GaRhY (Pnma, orthorhombic)
functional: r2SCAN
superconducting gap parameter Δ: 0.24 meV
relative spread of SC gap values: 43 %
superconducting London penetration depth: 67 nm
coherence length: 220 nm
phonon-enhanced Sommerfeld coefficient: 6.5 mJ/(K² mol of formula units)
DOS at E_F summed over both spin channels: 0.58 per eV per atom

R-3c Ni3C(10-14) on F-43m AlAs(110)
functional: r2SCAN+rVV10
remark: this method failed a lab check: work of separation
separation work: 2.82 J m⁻²

Pb2Se4SnZn (P2/m, monoclinic)
functional: MACE-MPA-0 (machine-learned potential)
lowest optical phonon frequency at Γ (imaginary shown as negative): -62.24 1/cm

BaPa2S6 (P-31m, trigonal)
functional: r2SCAN+rVV10
shortest Pa–S bond length: 2.64 Å
shortest Ba–S bond length: 3.17 Å

ordered Y2Mg0.5Zn2.5 (P4/mmm, tetragonal)
functional: r2SCAN
N_4d(E_F) of Y in states/(eV·Y atom): 1.30
N_3d(E_F) of Zn in states/(eV·Zn atom): 0.018

Se6Sn3Te (P21/m, monoclinic)
functional: r2SCAN+rVV10
mean atomic volume: 27.9 Å3/atom

tetragonal MnRh2Sb
functional: r2SCAN
net magnetization: 1.12 μB per atom

Se5Sr2ZnZr (Cmc21, orthorhombic)
functional: r2SCAN+rVV10
effective mass of holes in the c direction: 0.58 m_e
m_h* along a: 0.94 m_e
m*_h,b: 1.3 m_e

ordered Mg0.25Cd0.75O (Pmmm, orthorhombic), Cd interstitial, in the growth limit that most favours this defect
functional: r2SCAN with HSE06 band edges
remark: further charges may be stable
defect formation energy of the 0 charge state for E_F at the valence band edge: 3.23 eV

As2LuMg2 (P-3m1, trigonal), at the lattice parameters of Mg2LaAs2
functional: LDA
density of states within about 0.2 eV of the Fermi energy: 0.413 states/eV per atom

MgNi4P2 (R-3m, rhombohedral)
functional: PBEsol+DMFT
largest long-lived d-shell local moment in the paramagnetic state: 0.079 μ_B
maximum short-time (τ = 0) d-shell moment: 0.987 μ_B
quasiparticle mass renormalisation: 1.267

GaMgRh (P-62m, hexagonal)
functional: r2SCAN
bare Drude plasma energy: 5.26 eV
lowest plasmon energy: 14.93 eV
−ε_1/ε_2 at 633 nm: 0.61
fraction of incident sunlight absorbed by an opaque specimen: 32 %
visible light transmission (VLT) through a 10 nm film: 27 %
width of the hyperbolic region: 0.00 eV

IKNiO6 (P312, trigonal)
functional: PBEsol
arithmetic mean of the Voigt and Reuss shear moduli: 30.42 GPa
E_Hill: 77.82 GPa
C11: 175.8 GPa
C12: 70.39 GPa
C13: 21.67 GPa

C24H16Cu2FeI4N8 (P-1, triclinic)
functional: r2SCAN+rVV10
C24: 1.7 GPa
C25: -1.8 GPa
C26: -3.6 GPa
C34: 1.8 GPa
C35: -8.5 GPa
C36: 0.1 GPa

GaP(001)/ScRe2 interface
functional: r2SCAN
interfacial energy: 0.21 J m⁻²

Na2O (Fm-3m, cubic)
functional: r2SCAN+D4
calculated energy band gap: 2.64 eV